Crystal & Space group & Functional & Result \\
\hline
AgMnTe2 & P21/m & r2SCAN+rVV10 & unscreened plasma frequency 2.37 eV; rms band velocity at the Fermi level 3.72 ×10⁵ m/s; ρλ 35.0 ×10⁻¹⁶ Ω m²; smallest principal plasma frequency 2.11 eV; largest principal plasma frequency 2.58 eV; product of resistivity and electron mean free path along the most favourable axis 30.3 ×10⁻¹⁶ Ω m² \\
RhBi & Pnma & r2SCAN meta-GGA & unscreened plasma frequency 3.37 eV; rms band velocity at the Fermi level 4.47 ×10⁵ m/s; ρλ 21.3 ×10⁻¹⁶ Ω m²; smallest principal plasma frequency 3.05 eV; largest principal plasma frequency 3.79 eV; product of resistivity and electron mean free path along the most favourable axis 18.0 ×10⁻¹⁶ Ω m² \\
Al$_5$Zn$_3$ & #2 & r2SCAN meta-GGA & unscreened plasma frequency 7.15 eV; rms band velocity at the Fermi level 9.72 ×10⁵ m/s; ρλ 10.1 ×10⁻¹⁶ Ω m²; smallest principal plasma frequency 6.29 eV; largest principal plasma frequency 8.12 eV; product of resistivity and electron mean free path along the most favourable axis 8.24 ×10⁻¹⁶ Ω m² \\
GaMnSr$_2$Se$_5$ & #36 & r2SCAN+rVV10 & unscreened plasma frequency 1.25 eV; rms band velocity at the Fermi level 1.95 ×10⁵ m/s; ρλ 69.0 ×10⁻¹⁶ Ω m²; smallest principal plasma frequency 0.99 eV; largest principal plasma frequency 1.46 eV; product of resistivity and electron mean free path along the most favourable axis 50.7 ×10⁻¹⁶ Ω m² \\
PtBaGeSi$_2$ & #107 & r2SCAN meta-GGA & unscreened plasma frequency 4.50 eV; rms band velocity at the Fermi level 7.02 ×10⁵ m/s; ρλ 17.9 ×10⁻¹⁶ Ω m²; smallest principal plasma frequency 3.54 eV; largest principal plasma frequency 4.92 eV; product of resistivity and electron mean free path along the most favourable axis 15.6 ×10⁻¹⁶ Ω m² \\
AlZn$_5$Ag & #15 & r2SCAN meta-GGA & unscreened plasma frequency 6.04 eV; rms band velocity at the Fermi level 10.2 ×10⁵ m/s; ρλ 14.7 ×10⁻¹⁶ Ω m²; smallest principal plasma frequency 5.89 eV; largest principal plasma frequency 6.22 eV; product of resistivity and electron mean free path along the most favourable axis 13.9 ×10⁻¹⁶ Ω m² \\
GaPtHo & #62 & r2SCAN meta-GGA & unscreened plasma frequency 4.21 eV; rms band velocity at the Fermi level 5.20 ×10⁵ m/s; ρλ 15.2 ×10⁻¹⁶ Ω m²; smallest principal plasma frequency 3.48 eV; largest principal plasma frequency 4.65 eV; product of resistivity and electron mean free path along the most favourable axis 12.1 ×10⁻¹⁶ Ω m² \\
Pt$_3$PdSi$_2$ & #26 & r2SCAN meta-GGA & unscreened plasma frequency 3.31 eV; rms band velocity at the Fermi level 6.10 ×10⁵ m/s; ρλ 28.7 ×10⁻¹⁶ Ω m²; smallest principal plasma frequency 2.51 eV; largest principal plasma frequency 3.74 eV; product of resistivity and electron mean free path along the most favourable axis 22.4 ×10⁻¹⁶ Ω m² \\
BaSi & Cmcm & r2SCAN meta-GGA & unscreened plasma frequency 1.74 eV; rms band velocity at the Fermi level 3.84 ×10⁵ m/s; ρλ 73.4 ×10⁻¹⁶ Ω m²; smallest principal plasma frequency 1.10 eV; largest principal plasma frequency 2.49 eV; product of resistivity and electron mean free path along the most favourable axis 41.3 ×10⁻¹⁶ Ω m² \\
Al$_2$RuCo & #123 & r2SCAN meta-GGA & unscreened plasma frequency 4.55 eV; rms band velocity at the Fermi level 5.13 ×10⁵ m/s; ρλ 13.3 ×10⁻¹⁶ Ω m²; smallest principal plasma frequency 4.32 eV; largest principal plasma frequency 4.99 eV; product of resistivity and electron mean free path along the most favourable axis 11.1 ×10⁻¹⁶ Ω m² \\
AgRhSr$_2$ & #11 & r2SCAN meta-GGA & unscreened plasma frequency 2.04 eV; rms band velocity at the Fermi level 3.63 ×10⁵ m/s; ρλ 49.0 ×10⁻¹⁶ Ω m²; smallest principal plasma frequency 1.71 eV; largest principal plasma frequency 2.36 eV; product of resistivity and electron mean free path along the most favourable axis 33.7 ×10⁻¹⁶ Ω m² \\
CaPt2Zn & R-3m & r2SCAN meta-GGA & unscreened plasma frequency 3.47 eV; rms band velocity at the Fermi level 5.01 ×10⁵ m/s; ρλ 21.6 ×10⁻¹⁶ Ω m²; smallest principal plasma frequency 3.17 eV; largest principal plasma frequency 4.00 eV; product of resistivity and electron mean free path along the most favourable axis 16.6 ×10⁻¹⁶ Ω m² \\
TiV2W5 & I4/mmm & r2SCAN meta-GGA & unscreened plasma frequency 6.99 eV; rms band velocity at the Fermi level 5.63 ×10⁵ m/s; ρλ 6.36 ×10⁻¹⁶ Ω m²; smallest principal plasma frequency 6.94 eV; largest principal plasma frequency 7.09 eV; product of resistivity and electron mean free path along the most favourable axis 6.05 ×10⁻¹⁶ Ω m² \\
Ga$_2$PtY$_8$ & #12 & r2SCAN meta-GGA & unscreened plasma frequency 1.71 eV; rms band velocity at the Fermi level 2.15 ×10⁵ m/s; ρλ 38.5 ×10⁻¹⁶ Ω m²; smallest principal plasma frequency 1.54 eV; largest principal plasma frequency 1.82 eV; product of resistivity and electron mean free path along the most favourable axis 34.8 ×10⁻¹⁶ Ω m² \\
B2 CaCd & Pm-3m & r2SCAN meta-GGA & unscreened plasma frequency 6.58 eV; rms band velocity at the Fermi level 8.84 ×10⁵ m/s; ρλ 10.5 ×10⁻¹⁶ Ω m² \\
CuLaCa$_2$Ba & #123 & r2SCAN meta-GGA & unscreened plasma frequency 2.32 eV; rms band velocity at the Fermi level 2.68 ×10⁵ m/s; ρλ 26.5 ×10⁻¹⁶ Ω m²; smallest principal plasma frequency 2.05 eV; largest principal plasma frequency 2.77 eV; product of resistivity and electron mean free path along the most favourable axis 19.1 ×10⁻¹⁶ Ω m² \\
Cs$_3$Ge$_2$S$_4$ & #15 & r2SCAN+rVV10 & unscreened plasma frequency 1.46 eV; rms band velocity at the Fermi level 2.73 ×10⁵ m/s; ρλ 65.1 ×10⁻¹⁶ Ω m²; smallest principal plasma frequency 0.51 eV; largest principal plasma frequency 2.15 eV; product of resistivity and electron mean free path along the most favourable axis 31.2 ×10⁻¹⁶ Ω m² \\
Al$_2$CoSc & #62 & r2SCAN meta-GGA & unscreened plasma frequency 1.40 eV; rms band velocity at the Fermi level 1.87 ×10⁵ m/s; ρλ 51.3 ×10⁻¹⁶ Ω m²; smallest principal plasma frequency 0.93 eV; largest principal plasma frequency 2.00 eV; product of resistivity and electron mean free path along the most favourable axis 27.1 ×10⁻¹⁶ Ω m² \\
TiHf$_3$Sb$_2$ & #71 & r2SCAN meta-GGA & unscreened plasma frequency 2.44 eV; rms band velocity at the Fermi level 3.75 ×10⁵ m/s; ρλ 33.6 ×10⁻¹⁶ Ω m²; smallest principal plasma frequency 2.36 eV; largest principal plasma frequency 2.49 eV; product of resistivity and electron mean free path along the most favourable axis 32.1 ×10⁻¹⁶ Ω m² \\
Y6GeP2S3 & C2/m & r2SCAN meta-GGA & unscreened plasma frequency 4.23 eV; rms band velocity at the Fermi level 7.84 ×10⁵ m/s; ρλ 22.2 ×10⁻¹⁶ Ω m²; smallest principal plasma frequency 4.08 eV; largest principal plasma frequency 4.33 eV; product of resistivity and electron mean free path along the most favourable axis 20.9 ×10⁻¹⁶ Ω m² \\
NiSrGe$_3$ & #107 & r2SCAN meta-GGA & unscreened plasma frequency 4.73 eV; rms band velocity at the Fermi level 6.86 ×10⁵ m/s; ρλ 16.1 ×10⁻¹⁶ Ω m²; smallest principal plasma frequency 4.08 eV; largest principal plasma frequency 5.03 eV; product of resistivity and electron mean free path along the most favourable axis 14.7 ×10⁻¹⁶ Ω m² \\
Bi$_2$RhHo$_6$ & #189 & r2SCAN+rVV10 & unscreened plasma frequency 1.90 eV; rms band velocity at the Fermi level 2.86 ×10⁵ m/s; ρλ 43.5 ×10⁻¹⁶ Ω m²; smallest principal plasma frequency 1.43 eV; largest principal plasma frequency 2.60 eV; product of resistivity and electron mean free path along the most favourable axis 26.3 ×10⁻¹⁶ Ω m² \\
AgIrMg$_2$ & #123 & r2SCAN meta-GGA & unscreened plasma frequency 6.26 eV; rms band velocity at the Fermi level 9.10 ×10⁵ m/s; ρλ 11.7 ×10⁻¹⁶ Ω m²; smallest principal plasma frequency 3.70 eV; largest principal plasma frequency 7.21 eV; product of resistivity and electron mean free path along the most favourable axis 8.93 ×10⁻¹⁶ Ω m² \\
Ti$_2$Zr$_6$Hf & #191 & r2SCAN meta-GGA & unscreened plasma frequency 3.67 eV; rms band velocity at the Fermi level 3.52 ×10⁵ m/s; ρλ 14.0 ×10⁻¹⁶ Ω m²; smallest principal plasma frequency 3.47 eV; largest principal plasma frequency 4.04 eV; product of resistivity and electron mean free path along the most favourable axis 12.9 ×10⁻¹⁶ Ω m² \\